DFT results

Within HSE06+D3, chalcopyrite cadmium silicon arsenide in I-42d is found to have a unit cell volume of 368.0 Å³ and a number of formula units Z of 4.

Within DFT (PBE), PdSbTi in F-43m is found to have a unit cell volume of 243.8 Å³, a number of formula units Z of 4 and a volume per atom of 20.32 Å³.

C2MoPr2 in P42/mnm was studied in r2SCAN meta-GGA, where its unit cell volume (20 atoms) equals 359.8 Å³.

Within DFT (PBE), Cd2SSe in P-4m2 is found to have a unit cell volume of 112.1 Å³ and a number of formula units Z of 1.

Within PET-OMAD-S (machine-learned potential), N3Sc2Y in P21/m is found to have a unit cell volume (Z = 2) of 146.3 Å³.

Within DFT (PBEsol), Al3Ga2N8Y3 in Cm is found to have a unit cell volume (Z = 2) of 350.4 Å³.

Within PET-OMAD-S (machine-learned potential), AgCu2Sn in Cmcm is found to have a unit cell volume of 244.6 Å³ and a number of formula units Z of 4.

Within DFT-LDA, Ag2Zn3Al3 in R32 is found to have a unit cell volume (hexagonal axes) of 359.4 Å³, a number of formula units Z of 3 and a volume per atom of 14.98 Å³.

Within HSE06 hybrid DFT, Ca2CdSb2 in Cmc21 is found to have a unit cell volume of 601.0 Å³, a number of formula units Z of 4 and a volume per atom of 30.05 Å³.

Within r2SCAN meta-GGA, KSTl in P63/mmc is found to have a unit cell volume of 170.6 Å³, a number of formula units Z of 2 and a volume per atom of 28.44 Å³.

Within HISS, ordered Sc0.5Al0.5N in Cmmm is found to have a unit cell volume of 202.9 Å³ and a number of atoms in the cell of 16.

Within r2SCAN meta-GGA, Al5Au3Mg in P4/nmm is found to have a unit cell volume of 330.5 Å³ and a number of formula units Z of 2.

Within DFT (PBE), AgAuCd2 in Fm-3m is found to have a unit cell volume (Z = 4) of 309.9 Å³.

Within HSE06 hybrid DFT, CuScTe2 in R-3m is found to have a unit cell volume (hexagonal axes) of 293.9 Å³ and a number of formula units Z of 3.

Pd7In in I4/mmm was studied in PET-OMAD-S (machine-learned potential), where its unit cell volume (Z = 2) equals 240.8 Å³.

Cu6MnWSe8 in P-4m2 was studied in r2SCAN+rVV10, where its unit cell volume equals 338.6 Å³ and its number of atoms in the cell equals 16.

Within r2SCAN meta-GGA, Cu2NaO3 in Pmmn is found to have a unit cell volume of 143.0 Å³ and a number of formula units Z of 2.

Within r2SCAN+D3(BJ), carbon dioxide-III (remark: doubtful: two programs disagree under rVV10) is found to have a unit cell volume of 167.2 Å³ and a number of formula units Z of 4.

ordered Cd0.25Hg0.75Te in R3m was studied in Stillinger-Weber (force field), where its unit cell volume (hexagonal axes) equals 810.5 Å³ and its number of atoms in the cell equals 24.

TaZr2 in I4/mmm was studied in optB86b-vdW, where its unit cell volume (Z = 2) equals 126.5 Å³ and its volume per atom equals 21.08 Å³.

Within r2SCAN+rVV10, F2S2Zn3 in I-4m2 is found to have a unit cell volume (28 atoms) of 465.9 Å³ and a volume per atom of 16.64 Å³.

Within DFT (PBEsol), TiNbMoRu in F-43m is found to have a unit cell volume of 243.7 Å³, a number of formula units Z of 4 and a volume per atom of 15.23 Å³.

Within DFT (PBE), titanium in Im-3m is found to have a unit cell volume of 34.39 Å³, a number of atoms in the cell of 2 and a volume per atom of 17.20 Å³.

CsBO2 in R-3c was studied in r2SCAN meta-GGA, where its unit cell volume (hexagonal axes) equals 1360 Å³, its number of atoms in the cell equals 72 and its volume per atom equals 18.89 Å³.

Ba5C2CuO2 in Pm was studied in r2SCAN+rVV10, where its unit cell volume (60 atoms) equals 1719 Å³ and its volume per atom equals 28.65 Å³.

Ge3Si2Sn in P3m1 was studied in GFN1-xTB (tight binding), where its unit cell volume equals 147.6 Å³, its number of formula units Z equals 1 and its volume per atom equals 24.60 Å³.

ordered Sn0.375Si0.625 in P-4m2 was studied in GFN1-xTB (tight binding), where its unit cell volume equals 205.4 Å³, its number of atoms in the cell equals 8 and its volume per atom equals 25.68 Å³.

tin ditelluride in R-3m was studied in rev-vdW-DF2, where its unit cell volume (hexagonal axes) equals 283.3 Å³ and its number of formula units Z equals 3.

cubic perovskite BaMoO3 in Pm-3m was studied in PET-OMat-S (machine-learned potential), where its unit cell volume equals 70.76 Å³ and its number of atoms in the cell equals 5.

Within DFT (PBE), BiLi2 in Fd-3m is found to have a unit cell volume of 510.8 Å³, a number of formula units Z of 8 and a volume per atom of 21.29 Å³.

Al4AuNi7 in Pm was studied in HSE06 hybrid DFT, where its unit cell volume equals 142.6 Å³, its number of formula units Z equals 1 and its volume per atom equals 11.88 Å³.

Within DFT (PBEsol), CoPTa in Pnma is found to have a unit cell volume of 148.4 Å³ and a number of atoms in the cell of 12.